r²SCAN+rVV10 run on MnOSe (Pnma), absolute temperature 600 K finished: median v_g of heat-carrying phonons along the κ_max direction = 2.6 km/s, median phonon scattering time for heat-carrying modes in the direction of best heat conduction = 12 ps